Computed values

* CoGeS (space group P21): r2SCAN cell volume 171.7 Å³, number of formula units Z 4